Calculations on carbon substituting for oxygen in α-silver gallium oxide with r2SCAN with HSE06 band edges (remark: further charges may be stable) yield an E_ZPL (electron capture, initial charge +1) of 1.23 eV, a reorganization energy for electron capture by the q = +1 defect of 0.21 eV, a luminescence band maximum for radiative capture of an electron by the defect with charge +1 of 1.02 eV and a photoluminescence linewidth at 300 K for recombination of a conduction-band electron with the defect in charge state +1 of 0.25 eV.
Calculations on Al on Si's site in Ge3SiO8 (space group P3221) with DD-RSH-CAM (remark: further charges may be stable) yield an E_ZPL (electron capture, initial charge 0) of 5.60 eV, a reorganization energy for electron capture by the q = 0 defect of 1.66 eV, an average phonon energy ⟨ħω⟩ for electron trapping at a defect of charge 0 of 71 meV, a lower bound on the HR factor for electron capture at charge 0 of 23.3, a classical electron capture barrier for charge state 0 of 2.33 eV and a luminescence band maximum for radiative capture of an electron by the defect with charge 0 of 3.93 eV.
Calculations on a boron vacancy in α-neodymium metaborate (on the 4e position, fractional coordinates 0, 0.78, 0.25) with r2SCAN with HSE06 band edges yield an E_ZPL (electron capture, initial charge -2) of 4.14 eV, a reorganization energy for electron capture by the q = -2 defect of 1.24 eV, an average phonon energy ⟨ħω⟩ for electron trapping at a defect of charge -2 of 110 meV, a classical electron capture barrier for charge state -2 of 1.70 eV, a luminescence band maximum for radiative capture of an electron by the defect with charge -2 of 2.90 eV and a photoluminescence linewidth at 300 K for recombination of a conduction-band electron with the defect in charge state -2 of 0.88 eV.
With r2SCAN with HSE06 band edges, we obtain for interstitial oxygen in Ruddlesden–Popper Ba3O7Zr2 (remark: further charges may be stable) an E_ZPL (electron capture, initial charge -1) of 2.60 eV, a reorganization energy for electron capture by the q = -1 defect of 1.39 eV, an average phonon energy ⟨ħω⟩ for electron trapping at a defect of charge -1 of 47 meV, a lower bound on the HR factor for electron capture at charge -1 of 29.4, a classical electron capture barrier for charge state -1 of 0.26 eV and a luminescence band maximum for radiative capture of an electron by the defect with charge -1 of 1.21 eV.
With r2SCAN+rVV10 with HSE06 band edges, we obtain for iron substituting for lithium in AsBaLi (space group P-6m2, hexagonal) a 0–0 transition energy for hole capture starting from charge state 0 of 1.01 eV, a structural relaxation energy after a defect of charge 0 captures a hole of 0.28 eV, an average phonon energy ⟨ħω⟩ for hole trapping at a defect of charge 0 of 20 meV, a lower bound on the HR factor for hole capture at charge 0 of 13.9, a classical activation barrier to radiationless hole capture at a centre of charge 0 of 0.48 eV and a peak photon energy emitted if hole capture by the 0 charge state is radiative of 0.73 eV.
With r2SCAN with HSE06 band edges, we obtain for interstitial O in AuAsO4 (space group C2/c) (remark: further charges may be stable) an E_ZPL (electron capture, initial charge +1) of 2.69 eV, a reorganization energy for electron capture by the q = +1 defect of 1.81 eV, a luminescence band maximum for radiative capture of an electron by the defect with charge +1 of 0.88 eV and a photoluminescence linewidth at 300 K for recombination of a conduction-band electron with the defect in charge state +1 of 0.76 eV.
With r2SCAN+rVV10 with HSE06 band edges, we obtain for interstitial H in Ba2P2S6 (space group P21/c) an E_ZPL (electron capture, initial charge 0) of 2.47 eV, a reorganization energy for electron capture by the q = 0 defect of 1.74 eV, a luminescence band maximum for radiative capture of an electron by the defect with charge 0 of 0.73 eV and a photoluminescence linewidth at 300 K for recombination of a conduction-band electron with the defect in charge state 0 of 0.73 eV.
With HSE, we obtain for ruthenium at an interstitial site in rhombohedral yttrium oxyfluoride a 0–0 transition energy for hole capture starting from charge state +1 of 3.99 eV, a structural relaxation energy after a defect of charge +1 captures a hole of 1.53 eV, an average phonon energy ⟨ħω⟩ for hole trapping at a defect of charge +1 of 55 meV, a lower bound on the HR factor for hole capture at charge +1 of 27.8, a classical activation barrier to radiationless hole capture at a centre of charge +1 of 0.99 eV and a peak photon energy emitted if hole capture by the +1 charge state is radiative of 2.46 eV.
With r2SCAN with HSE06 band edges, we obtain for zirconium on the strontium site in strontium hexafluorozirconate (SrZrF6) (space group Cmme, orthorhombic) (remark: further charges may be stable) a 0–0 transition energy for hole capture starting from charge state +1 of 6.22 eV, a structural relaxation energy after a defect of charge +1 captures a hole of 1.92 eV, an average phonon energy ⟨ħω⟩ for hole trapping at a defect of charge +1 of 52 meV, a classical activation barrier to radiationless hole capture at a centre of charge +1 of 2.41 eV, a peak photon energy emitted if hole capture by the +1 charge state is radiative of 4.30 eV and a PL band width W(300 K) for hole capture by the +1 state of 0.85 eV.
Calculations on interstitial O in tetragonal SrSnO3 (space group I4/mcm) with r2SCAN with HSE06 band edges (remark: further charges may be stable) yield a 0–0 transition energy for hole capture starting from charge state -2 of 2.71 eV, a structural relaxation energy after a defect of charge -2 captures a hole of 1.31 eV, an average phonon energy ⟨ħω⟩ for hole trapping at a defect of charge -2 of 34 meV, a lower bound on the HR factor for hole capture at charge -2 of 38.9, a classical activation barrier to radiationless hole capture at a centre of charge -2 of 0.37 eV and a peak photon energy emitted if hole capture by the -2 charge state is radiative of 1.40 eV.
With r2SCAN with HSE06 band edges, we obtain for an oxygen vacancy in Ca3O12Te2Zn3 (space group Ia-3d, cubic) (remark: further charges may be stable) an E_ZPL (electron capture, initial charge +2) of 2.20 eV, a reorganization energy for electron capture by the q = +2 defect of 1.29 eV, an average phonon energy ⟨ħω⟩ for electron trapping at a defect of charge +2 of 46 meV, a lower bound on the HR factor for electron capture at charge +2 of 28.1, a classical electron capture barrier for charge state +2 of 0.16 eV and a luminescence band maximum for radiative capture of an electron by the defect with charge +2 of 0.91 eV.
With r2SCAN with HSE06 band edges, we obtain for hydrogen at an interstitial site in Ca6O8Sn (space group Fm-3m, cubic) a 0–0 transition energy for hole capture starting from charge state -1 of 3.82 eV, a structural relaxation energy after a defect of charge -1 captures a hole of 1.10 eV, an average phonon energy ⟨ħω⟩ for hole trapping at a defect of charge -1 of 49 meV, a lower bound on the HR factor for hole capture at charge -1 of 22.7, a classical activation barrier to radiationless hole capture at a centre of charge -1 of 1.66 eV and a peak photon energy emitted if hole capture by the -1 charge state is radiative of 2.71 eV.
With HSE, we obtain for interstitial germanium in chalcopyrite magnesium germanium arsenide (remark: further charges may be stable) a 0–0 transition energy for hole capture starting from charge state +1 of 0.87 eV, a structural relaxation energy after a defect of charge +1 captures a hole of 0.30 eV, an average phonon energy ⟨ħω⟩ for hole trapping at a defect of charge +1 of 18 meV, a lower bound on the HR factor for hole capture at charge +1 of 17.0, a classical activation barrier to radiationless hole capture at a centre of charge +1 of 0.26 eV and a peak photon energy emitted if hole capture by the +1 charge state is radiative of 0.57 eV.
Calculations on interstitial sulfur in GeSSe (space group P2_1/c, monoclinic) with r2SCAN+rVV10 with HSE06 band edges yield an E_ZPL (electron capture, initial charge +1) of 2.24 eV, a reorganization energy for electron capture by the q = +1 defect of 0.26 eV, an average phonon energy ⟨ħω⟩ for electron trapping at a defect of charge +1 of 32 meV, a lower bound on the HR factor for electron capture at charge +1 of 8.0, a classical electron capture barrier for charge state +1 of 3.86 eV and a luminescence band maximum for radiative capture of an electron by the defect with charge +1 of 1.99 eV.
With r2SCAN with HSE06 band edges, we obtain for a selenium vacancy in FeSbSe (space group P2_1/c, monoclinic) a 0–0 transition energy for hole capture starting from charge state 0 of 0.67 eV, a structural relaxation energy after a defect of charge 0 captures a hole of 0.10 eV, an average phonon energy ⟨ħω⟩ for hole trapping at a defect of charge 0 of 19 meV, a lower bound on the HR factor for hole capture at charge 0 of 5.5, a classical activation barrier to radiationless hole capture at a centre of charge 0 of 0.79 eV and a peak photon energy emitted if hole capture by the 0 charge state is radiative of 0.57 eV.
Calculations on interstitial scandium in O6ScY3 (space group R-3, rhombohedral) with r2SCAN with HSE06 band edges yield a 0–0 transition energy for hole capture starting from charge state +2 of 3.79 eV, a structural relaxation energy after a defect of charge +2 captures a hole of 0.98 eV, an average phonon energy ⟨ħω⟩ for hole trapping at a defect of charge +2 of 66 meV, a lower bound on the HR factor for hole capture at charge +2 of 14.9, a classical activation barrier to radiationless hole capture at a centre of charge +2 of 2.02 eV and a peak photon energy emitted if hole capture by the +2 charge state is radiative of 2.81 eV.
Calculations on nitrogen substituting for selenium in ordered GeSe0.25S0.75 (space group P-1, triclinic) with HSE (remark: further charges may be stable) yield an E_ZPL (electron capture, initial charge 0) of 1.43 eV, a reorganization energy for electron capture by the q = 0 defect of 0.32 eV, an average phonon energy ⟨ħω⟩ for electron trapping at a defect of charge 0 of 44 meV, a lower bound on the HR factor for electron capture at charge 0 of 7.3, a classical electron capture barrier for charge state 0 of 0.96 eV and a luminescence band maximum for radiative capture of an electron by the defect with charge 0 of 1.11 eV.
With r2SCAN with HSE06 band edges, we obtain for aluminum substituting for hafnium in Ba3F10Hf (space group Cmcm, orthorhombic) (remark: further charges may be stable) an E_ZPL (electron capture, initial charge 0) of 5.52 eV, a reorganization energy for electron capture by the q = 0 defect of 2.60 eV, an average phonon energy ⟨ħω⟩ for electron trapping at a defect of charge 0 of 49 meV, a classical electron capture barrier for charge state 0 of 0.82 eV, a luminescence band maximum for radiative capture of an electron by the defect with charge 0 of 2.92 eV and a photoluminescence linewidth at 300 K for recombination of a conduction-band electron with the defect in charge state 0 of 0.98 eV.
With r2SCAN+rVV10 with HSE06 band edges, we obtain for bismuth on the indium site in BiInS3 (space group Pnma, orthorhombic) (remark: further charges may be stable) an E_ZPL (electron capture, initial charge +1) of 1.59 eV, a reorganization energy for electron capture by the q = +1 defect of 0.26 eV, an average phonon energy ⟨ħω⟩ for electron trapping at a defect of charge +1 of 32 meV, a lower bound on the HR factor for electron capture at charge +1 of 8.3, a classical electron capture barrier for charge state +1 of 1.68 eV and a luminescence band maximum for radiative capture of an electron by the defect with charge +1 of 1.32 eV.
Calculations on terbium substituting for neodymium in Er3NdS6 (space group P2_1/m, monoclinic) with r2SCAN with HSE06 band edges yield an E_ZPL (electron capture, initial charge +2) of 1.47 eV.
Calculations on iron substituting for magnesium in orthorhombic magnesium silicon nitride (space group Pna2_1, orthorhombic) with r2SCAN with HSE06 band edges yield an E_ZPL (electron capture, initial charge +1) of 3.46 eV, a reorganization energy for electron capture by the q = +1 defect of 0.64 eV, an average phonon energy ⟨ħω⟩ for electron trapping at a defect of charge +1 of 85 meV, a lower bound on the HR factor for electron capture at charge +1 of 7.6, a classical electron capture barrier for charge state +1 of 3.07 eV and a luminescence band maximum for radiative capture of an electron by the defect with charge +1 of 2.81 eV.
With r2SCAN with HSE06 band edges, we obtain for C on P's site in BaP8 (space group P-1) (site 2i at 0.1 0.73 0.96) an E_ZPL (electron capture, initial charge 0) of 0.88 eV, a reorganization energy for electron capture by the q = 0 defect of 0.22 eV, an average phonon energy ⟨ħω⟩ for electron trapping at a defect of charge 0 of 42 meV, a lower bound on the HR factor for electron capture at charge 0 of 5.2, a classical electron capture barrier for charge state 0 of 0.52 eV and a luminescence band maximum for radiative capture of an electron by the defect with charge 0 of 0.67 eV.
With r2SCAN with HSE06 band edges, we obtain for Cr on Ga's site in RbGaCr2O8 (space group C2/m) (remark: further charges may be stable) an E_ZPL (electron capture, initial charge +1) of 2.41 eV, a reorganization energy for electron capture by the q = +1 defect of 0.60 eV, an average phonon energy ⟨ħω⟩ for electron trapping at a defect of charge +1 of 96 meV, a lower bound on the HR factor for electron capture at charge +1 of 6.2, a classical electron capture barrier for charge state +1 of 1.38 eV and a luminescence band maximum for radiative capture of an electron by the defect with charge +1 of 1.81 eV.
With r2SCAN with HSE06 band edges, we obtain for iron substituting for gallium in ordered GaSb0.5P0.5 (space group I-42d, tetragonal) an E_ZPL (electron capture, initial charge 0) of 1.05 eV, a reorganization energy for electron capture by the q = 0 defect of 0.10 eV, a luminescence band maximum for radiative capture of an electron by the defect with charge 0 of 0.96 eV and a photoluminescence linewidth at 300 K for recombination of a conduction-band electron with the defect in charge state 0 of 0.17 eV.
With HSE, we obtain for chlorine substituting for fluorine in rhombohedral aluminum fluoride (remark: further charges may be stable) an E_ZPL (electron capture, initial charge +1) of 8.22 eV, a reorganization energy for electron capture by the q = +1 defect of 1.78 eV, an average phonon energy ⟨ħω⟩ for electron trapping at a defect of charge +1 of 62 meV, a lower bound on the HR factor for electron capture at charge +1 of 28.5, a classical electron capture barrier for charge state +1 of 5.82 eV and a luminescence band maximum for radiative capture of an electron by the defect with charge +1 of 6.44 eV.
With r2SCAN with HSE06 band edges, we obtain for manganese substituting for calcium in ordered Ba0.5Ca0.5O (space group Pnma, orthorhombic) a 0–0 transition energy for hole capture starting from charge state 0 of 2.31 eV.
Calculations on aluminum substituting for tin in ilmenite zinc metastannate with r2SCAN with HSE06 band edges (remark: further charges may be stable) yield an E_ZPL (electron capture, initial charge 0) of 2.14 eV, a reorganization energy for electron capture by the q = 0 defect of 1.17 eV, an average phonon energy ⟨ħω⟩ for electron trapping at a defect of charge 0 of 53 meV, a lower bound on the HR factor for electron capture at charge 0 of 21.8, a classical electron capture barrier for charge state 0 of 0.20 eV and a luminescence band maximum for radiative capture of an electron by the defect with charge 0 of 0.97 eV.
With r2SCAN with HSE06 band edges, we obtain for interstitial oxygen in tungsten trioxide (WO3) (space group Pbcn, orthorhombic) (remark: further charges may be stable) a 0–0 transition energy for hole capture starting from charge state 0 of 1.67 eV, a structural relaxation energy after a defect of charge 0 captures a hole of 1.16 eV, an average phonon energy ⟨ħω⟩ for hole trapping at a defect of charge 0 of 35 meV, a lower bound on the HR factor for hole capture at charge 0 of 33.0 and a classical activation barrier to radiationless hole capture at a centre of charge 0 of 0.06 eV.
Calculations on interstitial oxygen in karrooite (magnesium dititanate) with r2SCAN with HSE06 band edges (remark: further charges may be stable) yield an E_ZPL (electron capture, initial charge +1) of 3.36 eV, a reorganization energy for electron capture by the q = +1 defect of 1.61 eV, an average phonon energy ⟨ħω⟩ for electron trapping at a defect of charge +1 of 73 meV, a lower bound on the HR factor for electron capture at charge +1 of 22.1 and a luminescence band maximum for radiative capture of an electron by the defect with charge +1 of 1.75 eV.
With r2SCAN+rVV10 with HSE06 band edges, we obtain for oxygen substituting for tellurium in barium ditelluride (BaTe2) (space group I4/mcm, tetragonal) a 0–0 transition energy for hole capture starting from charge state -2 of 0.66 eV and a structural relaxation energy after a defect of charge -2 captures a hole of 0.57 eV.
Calculations on oxygen substituting for selenium in beta-germanium diselenide (on the 4e position, fractional coordinates 0.43, 0.17, 0.4) with r2SCAN+rVV10 with HSE06 band edges yield a 0–0 transition energy for hole capture starting from charge state -2 of 2.00 eV, a structural relaxation energy after a defect of charge -2 captures a hole of 0.62 eV, an average phonon energy ⟨ħω⟩ for hole trapping at a defect of charge -2 of 17 meV, a classical activation barrier to radiationless hole capture at a centre of charge -2 of 0.76 eV, a peak photon energy emitted if hole capture by the -2 charge state is radiative of 1.37 eV and a PL band width W(300 K) for hole capture by the -2 state of 0.43 eV.
Calculations on calcium on the barium site in double perovskite Ba2CaO6Te with r2SCAN with HSE06 band edges yield a 0–0 transition energy for hole capture starting from charge state -2 of 4.33 eV, a structural relaxation energy after a defect of charge -2 captures a hole of 1.21 eV, an average phonon energy ⟨ħω⟩ for hole trapping at a defect of charge -2 of 68 meV, a lower bound on the HR factor for hole capture at charge -2 of 17.9 and a peak photon energy emitted if hole capture by the -2 charge state is radiative of 3.11 eV.